First-principles data

Formula & Space group & System & Theory & Result \\
\hline
Zr3Pd2PtIn3 & P-62m & - & r2SCAN & formation energy -0.73 eV per atom \\
LuCuO2 & R-3m & temperature: 300 & Boltzmann equation in PET-MAD, on a structure that the potential relaxed and DFT didn't & share of the lattice thermal conductivity that is tunnelling between modes at 300 K by the Boltzmann equation in a learned potential 0.53 %; share of the heat-carrying phonons' scattering that is by four-phonon collisions at 300 K by the Boltzmann equation in a learned potential 10.7 %; free path beyond which half of the heat is carried at 300 K by the Boltzmann equation in a learned potential 88.7 nm; lattice thermal conductivity along a at 300 K by the Boltzmann equation in a learned potential 15.93 W/(m K); lattice thermal conductivity along b at 300 K by the Boltzmann equation in a learned potential 15.93 W/(m K); lattice thermal conductivity along c at 300 K by the Boltzmann equation in a learned potential 17.56 W/(m K) \\
C11H9F2N3O2 & P21 & - & r²SCAN+rVV10 & electrons per atom (filled shells, C 2p) 2.6; band centre from the valence band top (filled shells, C 2p) -4.82 eV; electrons per atom (filled shells, H 1s) 0.7; band centre from the valence band top (filled shells, H 1s) -5.29 eV; electrons per atom (filled shells, O 2p) 4.4; band centre from the valence band top (filled shells, O 2p) -3.54 eV \\
alpha-quartz silicon(IV) oxide & No. 154 & (Mg_Si–F_O) defect complex & HSE06 & binding energy (positive if they attract) (F_O(+1) + Mg_Si(-1) → F_O–Mg_Si(0)) 3.06 eV; binding energy (positive if they attract) (F_O(+1) + Mg_Si(-2) → F_O–Mg_Si(-1)) 4.15 eV \\